DFT results

According to DFT (r2SCAN), V2Pd8Pt (C2/m) has an E_above_hull of 54 meV/atom, an E_coh per atom of 4.56 eV atom⁻¹, a Fermi-level density of states of 0.77 per eV per atom, a γ_band of 20.0 mJ/(mol K²), a mass per unit volume of 11.81 g/cm³ and a DFT+SOC formation energy of -0.215 eV atom⁻¹.

At the DFT (r2SCAN) level, Pd3Cd2In (Cmmm) shows an E_above_hull of 2 meV/atom, an E_coh per atom of 3.31 eV atom⁻¹, a Fermi-level density of states of 0.35 per eV per atom, a γ_band of 4.92 mJ/(mol K²) and a mass per unit volume of 10.66 g/cm³.